Computed values

* triclinic C$_{22}$H$_{20}$Br$_2$N$_4$O$_6$S$_2$ (space group No. 2): r2SCAN+rVV10 convex hull distance ΔE$_{hull}$ 344 meV per atom, E$_{coh}$ per atom 4.82 eV/atom, mass density 1.86 g cm⁻³
* tetragonal silver gallium sulfide, n-type conduction: HSE06 + SOC Seebeck coefficient α for a doping density of 1e+18/cm³ at room temperature -284 μV/K, Seebeck coefficient α for a doping density of 1e+19/cm³ at room temperature -114 μV/K, Seebeck coefficient α for a doping density of 1e+20/cm³ at room temperature -30 μV/K
* NaNbS2 (space group P63/mmc): HSE06 + SOC conductivity-to-relaxation-time ratio (undoped, a direction, 600 K) 0.00013 ×10¹⁸ per Ω m s, conductivity-to-relaxation-time ratio (undoped, a direction, 900 K) 0.0094 ×10¹⁸ per Ω m s, undoped electrical conductivity over relaxation time along the c axis at 600 K 0.00020 ×10¹⁸ per Ω m s, undoped electrical conductivity over relaxation time along the c axis at 900 K 0.013 ×10¹⁸ per Ω m s
* B1 cadmium telluride, biaxial ε$_∥$ = +0.75%, (110) plane: PBEsol computed band gap 0.00 eV; vs measured: unstrained CdTe (phase not stated): band gap = 1.44 eV (298 K, one of two phases listed, phase not identified)
* tetragonal Ni$_2$Nd$_5$Sb (space group No. 140): r2SCAN (remark: 4f moments left out) magnetization M 0.00 Bohr magnetons per atom
* orthorhombic CrSr$_3$P$_3$ (space group No. 64): r2SCAN+rVV10 Cr atomic magnetic moment μ(Cr) 2.70 μB
* rhombohedral InScTl$_2$I$_6$ (space group No. 146): r2SCAN+rVV10 magnitude of the In quadrupole coupling constant 32.8 MHz, highest In NQR frequency 5.46 MHz
* CsRbPdSi2 (space group P3m1): HSE12 computed smallest direct gap 1.128 eV, hole eff. mass (directional harmonic avg.) 0.645 m_0